Simulation summary

trigonal Na2ThP2 (No. 164), uniaxially strained by +1.5% along [0001] by LDA+SOC => volume 24 Å³ per atom
layered LiNbO2, uniaxially strained by -2% along [11-20] by r2SCAN+D3(BJ)-ATM (remark: without LO-TO splitting) => highest zone-center phonon frequency 731 cm⁻¹